Within GGA-PBE, FeCo₂Si (#225) is found to have a magnetic moment of 5.40 μB per formula unit.

Within r2SCAN meta-GGA, CuEu (#62) is found to have a magnetic moment of 7.4 μB per formula unit.

NiClBr (R3m) was studied in DFT-LDA (remark: other calculations of this phase find no net moment), where its magnetic moment equals 2.00 μB per formula unit.

MoCuS₂ (#7) was studied in r2SCAN meta-GGA, where its magnetic moment equals 0.00 μB per formula unit.

Within GGA-PBEsol, Ga₂Co₃Mn₃N₂ (#47) (remark: another spin order may be lower) is found to have a magnetic moment of 2.08 μB per formula unit.

SnMnIn₂Te₄ (#121) was studied in DFT-LDA, where its magnetic moment equals 0.00 μB per formula unit.

D022-ordered Ni₃Cr was studied in revPBE (remark: not the ground state), where its magnetic moment equals 1.35 μB per formula unit.

Within r2SCAN meta-GGA, Pb₂Ba₃CsF₁₁ (#8) is found to have a magnetic moment of 0.00 μB per formula unit.

Zn₄Co₂La₃ (#12) was studied in r2SCAN meta-GGA, where its magnetic moment equals 0.00 μB per formula unit.

calcite-type magnesium carbonate was studied in r2SCAN+rVV10, where its magnetic moment equals 0.00 μB per formula unit.

AlGa₂Fe₅ (#139) was studied in r2SCAN meta-GGA, where its magnetic moment equals 12.20 μB per formula unit.

Ga₂HfMgSc₂B₇ (#166) was studied in r2SCAN meta-GGA, where its magnetic moment equals 0.00 μB per formula unit.

FeZn2 (I4/mmm) was studied in mBEEF, where its magnetic moment equals 2.64 μB per formula unit.

Within r2SCAN meta-GGA, Gd5Pt3 (P63/mcm) is found to have a magnetic moment of 38.01 μB per formula unit.

V₇SbO₂₀ (#1) was studied in r2SCAN+rVV10, where its magnetic moment equals 0.00 μB per formula unit.

Within PW91, VO₂ (vanadium dioxide) (#225) (remark: another spin order may be lower) is found to have a magnetic moment of 1.00 μB per formula unit.

Zn4TeS3 (R3m) was studied in HSE06 hybrid DFT, where its magnetic moment equals 0.00 μB per formula unit.

Within r2SCAN meta-GGA, Tl₄Mn₃V₃O₁₂ (#22) (remark: another spin order may be lower) is found to have a magnetic moment of 6.47 μB per formula unit.

Within r2SCAN meta-GGA, Sr2AuN (Cmcm) is found to have a magnetic moment of 0.00 μB per formula unit.

Pt₇CoGeSn₃ (#6) was studied in GGA-PBE, where its magnetic moment equals 0.00 μB per formula unit.

Lu₃O₄I (#123) was studied in GGA-PBE, where its magnetic moment equals 0.00 μB per formula unit.

Pd₂Co₅W (#69) was studied in GGA-PBEsol (remark: doubtful; another spin order may be lower), where its magnetic moment equals 5.52 μB per formula unit.

Within r2SCAN+U, V₅La₄Si₄O₂₂ (#2) is found to have a magnetic moment of 9.00 μB per formula unit.

Within r2SCAN meta-GGA, TaVPd6 (P4/mmm) is found to have a magnetic moment of 0.00 μB per formula unit.

Mn₆TaTi (#25) was studied in r2SCAN meta-GGA, where its magnetic moment equals 0.00 μB per formula unit.

Within r2SCAN meta-GGA, Zn₃LaSrNaO₆ (#1) is found to have a magnetic moment of 0.00 μB per formula unit.

Within r2SCAN meta-GGA, PdCeSb (#194) is found to have a magnetic moment of 0.00 μB per formula unit.

Within r2SCAN meta-GGA, Pt₂O₃ (platinum(III) oxide) (#166) is found to have a magnetic moment of 0.00 μB per formula unit.

CoLaSi₂ (#63) was studied in r2SCAN meta-GGA (remark: other calculations of this phase find no net moment), where its magnetic moment equals 0.72 μB per formula unit.

Co₂ClF₃ (#166) was studied in r2SCAN+U, where its magnetic moment equals 6.0 μB per formula unit.

TiUCsTe₅ (#51) was studied in HSE06 hybrid DFT (remark: other calculations of this phase find no net moment), where its magnetic moment equals 2.02 μB per formula unit.

CuNiRh (#156) was studied in GGA-PBE, where its magnetic moment equals 1.09 μB per formula unit.